First-principles data

Q: What does r2SCAN give for the 119Sn Mössbauer spectrum of Ti5NbSn2 (I4/mmm)?
A: The Sn isomer shift relative to CaSnO3 or SnO2 is 1.69 mm/s, the Sn Mössbauer ΔEQ is 0.85 mm/s, the main component Vzz of the EFG tensor at Sn is -10.3 ×10²¹ V/m² and the Sn quadrupolar asymmetry parameter ηQ is 0.07.

Q: What does r2SCAN+rVV10 give for the 119Sn Mössbauer effect in Y4SnTe2S (Imma)?
A: The Sn isomer shift relative to CaSnO3 or SnO2 is 1.87 mm/s, the Sn Mössbauer ΔEQ is 0.06 mm/s, the main component Vzz of the EFG tensor at Sn is -0.72 ×10²¹ V/m² and the Sn quadrupolar asymmetry parameter ηQ is 0.72.

Q: What does r2SCAN+rVV10 give for the 119Sn Mössbauer effect in K2PbSnSb2 (P3m1)?
A: The Sn isomer shift relative to CaSnO3 or SnO2 is 3.02 mm/s, the Sn Mössbauer ΔEQ is 0.18 mm/s, the main component Vzz of the EFG tensor at Sn is -2.17 ×10²¹ V/m² and the Sn quadrupolar asymmetry parameter ηQ is 0.00.

Q: What does r2SCAN+rVV10 give for the 119Sn Mössbauer spectrum of In4SnS4 (Pa-3)?
A: The Sn isomer shift relative to CaSnO3 or SnO2 is 1.86 mm/s, the Sn Mössbauer ΔEQ is 0.01 mm/s, the main component Vzz of the EFG tensor at Sn is -0.112 ×10²¹ V/m² and the Sn quadrupolar asymmetry parameter ηQ is 0.00.

Q: What does r2SCAN give for the 119Sn Mössbauer spectrum of KPuSnCl6 (P42nm)?
A: The Sn isomer shift relative to CaSnO3 or SnO2 is 4.37 mm/s, the Sn Mössbauer ΔEQ is 0.14 mm/s, the main component Vzz of the EFG tensor at Sn is -1.70 ×10²¹ V/m² and the Sn quadrupolar asymmetry parameter ηQ is 0.16.

Q: What does r2SCAN give for the 119Sn Mössbauer effect in NiZnSn (F-43m)?
A: The Sn isomer shift relative to CaSnO3 or SnO2 is 1.76 mm/s and the Sn Mössbauer ΔEQ is 0.00 mm/s.

Q: What does r2SCAN give for the 119Sn Mössbauer spectrum of Ba2CaSn6 (P-3m1)?
A: The Sn isomer shift relative to CaSnO3 or SnO2 is 2.30 mm/s, the Sn Mössbauer ΔEQ is 1.27 mm/s, the main component Vzz of the EFG tensor at Sn is -14.1 ×10²¹ V/m² and the Sn quadrupolar asymmetry parameter ηQ is 0.73.

Q: What does r2SCAN give for the 119Sn Mössbauer spectrum of Y2Pd9Sn (P4/mmm)?
A: The Sn isomer shift relative to CaSnO3 or SnO2 is 1.73 mm/s, the Sn Mössbauer ΔEQ is 0.20 mm/s, the main component Vzz of the EFG tensor at Sn is -2.39 ×10²¹ V/m² and the Sn quadrupolar asymmetry parameter ηQ is 0.00.

Task: estimate the r2SCAN result for the 119Sn Mössbauer effect in Ca2PdSn (Amm2).
Answer: Sn isomer shift relative to CaSnO3 or SnO2 1.90 mm/s, Sn Mössbauer ΔEQ 0.99 mm/s, main component Vzz of the EFG tensor at Sn -11.7 ×10²¹ V/m² and Sn quadrupolar asymmetry parameter ηQ 0.38

Task: estimate the r2SCAN result for the 119Sn Mössbauer effect in Nd2Sn2O7 (Fd-3m).
Answer: Sn isomer shift relative to CaSnO3 or SnO2 0.12 mm/s, Sn Mössbauer ΔEQ -0.57 mm/s, main component Vzz of the EFG tensor at Sn 6.83 ×10²¹ V/m² and Sn quadrupolar asymmetry parameter ηQ 0.00

Task: estimate the r2SCAN result for the 119Sn Mössbauer effect in SrIrPdGaSn (P4/nmm).
Answer: Sn isomer shift relative to CaSnO3 or SnO2 1.64 mm/s, Sn Mössbauer ΔEQ 0.45 mm/s, main component Vzz of the EFG tensor at Sn -5.45 ×10²¹ V/m² and Sn quadrupolar asymmetry parameter ηQ 0.00

Task: estimate the r2SCAN result for the 119Sn Mössbauer effect in Ca3AuGa3Sn2 (P-62m).
Answer: Sn isomer shift relative to CaSnO3 or SnO2 2.01 mm/s, Sn Mössbauer ΔEQ 2.06 mm/s, main component Vzz of the EFG tensor at Sn -24.8 ×10²¹ V/m² and Sn quadrupolar asymmetry parameter ηQ 0.00

Q: What does r2SCAN give for the 119Sn Mössbauer spectrum of Zn2InSn2 (P4/mbm)?
A: The Sn isomer shift relative to CaSnO3 or SnO2 is 2.79 mm/s, the Sn Mössbauer ΔEQ is -0.64 mm/s, the main component Vzz of the EFG tensor at Sn is 7.64 ×10²¹ V/m² and the Sn quadrupolar asymmetry parameter ηQ is 0.26.

Q: What does r2SCAN give for the 119Sn Mössbauer effect in La2YSnO (P4/mmm)?
A: The Sn isomer shift relative to CaSnO3 or SnO2 is 1.75 mm/s, the Sn Mössbauer ΔEQ is 0.68 mm/s, the main component Vzz of the EFG tensor at Sn is -8.18 ×10²¹ V/m² and the Sn quadrupolar asymmetry parameter ηQ is 0.00.